| crystal | space group | system | method | remark | result |
|---|---|---|---|---|---|
| ZnO | - | vacancy–silver defect pair (V_Zn–Ag_Zn) | HSE | shallow levels aren't counted | most positive stable charge state 1 e; lower limit of the stable charge-state range -3 e |
| K₂InSb | Pbcm | - | r2SCAN+rVV10 | - | colour parameter L* 68; a* (CIELAB colour) -2; colour coordinate b* -4; C* value in CIELAB color space 5 |